Formula	Symmetry	Theory	Remark	Result
CClHg2N	P4mm, No. 99	r2SCAN+rVV10	-	magnetic moment 0.00 μB/formula unit
HO2Sc	I4/m, No. 87	r2SCAN+rVV10	-	M_tot per f.u. 0.00 μ_B
Ba4MgCr5O15	P2/m	PBE+U	another spin order may be lower	magnetic moment 10.0 μB/formula unit
VPdSi	P63/mmc	DFT-PBEsol	-	total spin moment per formula unit 0.39 μB
PtS3TeV	P3m1, No. 156	PBEsol+SOC	another spin order may be lower	net magnetisation 1.13 μB per formula unit
AgBa2O	Cmme, No. 67	r2SCAN+rVV10	-	total magnetic moment per formula unit 0.4 μB
Na2FeRuO6	R3	DFT-r2SCAN	-	magnetic moment per formula unit 0.00 μB
O6Ti2Zr	P-31m, No. 162	DFT-r2SCAN	-	net magnetic moment 0.00 μB per formula unit
NaDyF4	Pnma	DFT-r2SCAN	4f moments left out	total magnetic moment 0.00 μB per formula unit
MnNbCl6	P312	r2SCAN+U+rVV10	the magnetic order is undecided	total magnetic moment 4.0 μB/formula unit
Ru2O5	C2/c	r2SCAN+rVV10	-	net magnetic moment 0.00 μB/formula unit
ErHOSe	P2_1/m, No. 11	r2SCAN+rVV10	4f moments left out	magnetic moment 0.00 μB per formula unit
Mn3Ti3O8	P43212	r2SCAN+U	the magnetic order is undecided	net moment 3.00 μB/formula unit
NaNb6Se8	P-3	DFT-r2SCAN	-	total spin moment per formula unit 0.00 μB
AgLiO2	F222, No. 22	DFT-r2SCAN	-	total spin moment per formula unit 0.00 μB
BCoMn	Pbam, No. 55	DFT-r2SCAN	-	total spin moment 4.0 μB/formula unit
LaNaO4V	I4mm, No. 107	DFT-PBE	other calculations of this phase find no net moment	total spin moment 0.82 μB/formula unit
Cs2MgSnCl6	Fm-3m	r2SCAN+rVV10	-	magnetic moment per formula unit 0.00 μB
Co8TaTiW2	P3m1, No. 156	DFT-r2SCAN	another spin order may be lower	net magnetic moment 14.06 μB/formula unit
ClCs2NO3	Pnma, No. 62	r2SCAN+rVV10	-	total magnetic moment per formula unit 0.00 μB
phenacite-type Ge3N4	-	DFT-r2SCAN	-	magnetic moment 0.00 μB/formula unit
BaCrSe2	P4/nmm, No. 129	r2SCAN+rVV10	-	total magnetic moment 0.00 μB per formula unit
MnSiSr	P4/nmm, No. 129	DFT-PBEsol	other calculations of this phase find no net moment	net magnetic moment 2.04 μB/formula unit
F2OSn	Pnma, No. 62	r2SCAN+rVV10	-	net magnetisation 0.00 μB per formula unit
Hf2K2MnSe6	C2/m, No. 12	r2SCAN+rVV10	-	magnetic moment 0.00 μB per formula unit
Ca6Ga18La5O6S36Tl	P1, No. 1	DFT-HSE06	-	total magnetic moment per formula unit 0.00 μB
Fe3Ga2La5	I2_13, No. 199	DFT-r2SCAN	-	magnetic moment 0.00 μB/formula unit
Ga2Ge4MoTc2	I4mm, No. 107	DFT-r2SCAN	-	M_tot per f.u. 0.00 μ_B
F8O40TeTi8Tl8W7	C2, No. 5	r2SCANh	-	M_tot per f.u. 0.00 μ_B
infinite-layer NiO2Y	P4/mmm, No. 123	r2SCAN+SOC	doubtful; another spin order may be lower	net magnetic moment 0.87 μB per formula unit
UAu2Al2	Cmme	rVV10	not the ground state	net moment 2.54 μB/formula unit
ReRh2Pt	P4mm	DFT-r2SCAN	the magnetic order is undecided	magnetic moment per formula unit 0.54 μB